rhombohedral Y₄NiS₃ (space group R3̄m), spin-orbit: if heavy by isotropic Eliashberg theory in r²SCAN -> superconducting temperature by isotropic Eliashberg theory in r2SCAN, with any correction for spin-orbit coupling 3.6 K